We ran r2SCAN on BZr (space group No. 63) and found that its volume of the unit cell is 108.3 Å³ and its number of formula units Z is 4. When LaBiO3 (space group C2/c) is calculated with r2SCAN, the volume of the unit cell (40 atoms) is 770.0 Å³ and the volume per atom is 19.25 Å³. We ran HSE06 on AlAsIn2P2 (space group No. 8) and found that its volume of the unit cell (24 atoms) is 592.6 Å³. We ran PBEsol on HfN6Zr5 (space group No. 47) and found that its volume of the unit cell (Z = 1) is 140.8 Å³ and its volume per atom is 11.73 Å³. We ran r2SCAN on TiTa2C (space group Cmmm) and found that its volume of the unit cell is 120.8 Å³ and its number of formula units Z is 2. When Hg3Sr (space group No. 194) is calculated with PBE, the volume of the unit cell (8 atoms) is 226.3 Å³ and the volume per atom is 28.29 Å³. When Ba2LaNbO6 (space group Fm-3m) is calculated with PET-OMat-S (machine-learned potential), the volume of the unit cell is 676.8 Å³ and the number of formula units Z is 4. When MnH2CPO6 (space group No. 12) is calculated with r²SCAN+U, the volume of the unit cell (Z = 4) is 462.4 Å³. When tetragonal rutile O2Sn is calculated with RPBE, the volume of the unit cell (Z = 2) is 76.68 Å³. When GeO8Si3 (space group No. 156) is calculated with rigid-ion Morse (force field), the volume of the unit cell is 215.2 Å³, the number of formula units Z is 1 and the volume per atom is 17.94 Å³. We ran HSE06 on Ga3AlO6 (space group R-3) and found that its volume of the unit cell (hexagonal axes) is 559.8 Å³ and its number of atoms in the cell is 60. When Cd3La2Sn3 (space group No. 47) is calculated with r2SCAN, the volume of the unit cell is 213.8 Å³, the number of formula units Z is 1 and the volume per atom is 26.72 Å³. When rock-salt PbSe (space group Fm-3m) is calculated with PBEsol, the volume of the unit cell (8 atoms) is 227.3 Å³. When InGa2AlO6 (space group R3) is calculated with LDA, the volume of the unit cell (hexagonal axes) is 295.4 Å³ and the number of formula units Z is 3. We ran PBE on Sc4YN5 (space group I4/mmm) and found that its volume of the unit cell is 245.2 Å³, its number of formula units Z is 2 and its volume per atom is 12.26 Å³. We ran GFN1-xTB (tight binding) on HfPd8 (space group No. 139) and found that its volume of the unit cell is 299.6 Å³ and its number of atoms in the cell is 18. We ran revPBE+D3(BJ)+U on GaInLi2O4 (space group No. 164) and found that its volume of the unit cell is 98.28 Å³ and its number of formula units Z is 1. We ran GFN1-xTB (tight binding) on Ir and found that its volume of the unit cell (4 atoms) is 61.06 Å³. We ran PET-OMAD-S (machine-learned potential) on ordered In0.2Ga0.8P0.8Sb0.2 (space group No. 160) and found that its volume of the unit cell (hexagonal axes, 30 atoms) is 680.5 Å³. When TiPtCu2Zn (space group P21/m) is calculated with r2SCAN, the volume of the unit cell is 135.6 Å³ and the number of atoms in the cell is 10. We ran HSE06 on BaLaSTe (space group No. 12) and found that its volume of the unit cell is 524.3 Å³, its number of atoms in the cell is 16 and its volume per atom is 32.77 Å³. When Cl6Cs2GeHg (space group No. 225) is calculated with PBEsol, the volume of the unit cell is 1153 Å³, the number of atoms in the cell is 40 and the volume per atom is 28.84 Å³. When Ag2Ba3Sn4 (space group No. 12) is calculated with r2SCAN, the volume of the unit cell is 609.3 Å³ and the number of atoms in the cell is 18. We ran SevenNet-l3i5 (machine-learned potential) on Cs2I6Ru (space group No. 225) and found that its volume of the unit cell (Z = 4) is 1621 Å³. We ran r²SCAN+rVV10 on Lu2CdSe4 (space group Fd-3m) and found that its volume of the unit cell is 1521 Å³, its number of formula units Z is 8 and its volume per atom is 27.16 Å³. We ran PBEsol on InGa3PSb3 (space group Cm) and found that its volume of the unit cell is 443.5 Å³ and its number of atoms in the cell is 16. When Al3W (space group No. 5) is calculated with r2SCAN, the volume of the unit cell is 734.9 Å³ and the number of formula units Z is 12. When Br4Ge2Sr (space group No. 164) is calculated with r²SCAN+rVV10, the volume of the unit cell is 231.0 Å³ and the number of formula units Z is 1. When Cs2IrI2Br4 (space group I4/mmm) is calculated with r²SCAN+rVV10, the volume of the unit cell is 624.2 Å³, the number of atoms in the cell is 18 and the volume per atom is 34.68 Å³. We ran MACE-MPA-0+D3(BJ) (machine-learned potential) on cubic K2SiF6 (space group Fm-3m) and found that its volume of the unit cell (Z = 4) is 537.6 Å³. We ran r²SCAN+rVV10 on AlI4TeTl3 (space group No. 1) and found that its volume of the unit cell (Z = 1) is 348.2 Å³ and its volume per atom is 38.69 Å³. We ran PBE on In7AlP8 (space group P-42m) and found that its volume of the unit cell is 410.1 Å³, its number of formula units Z is 1 and its volume per atom is 25.63 Å³.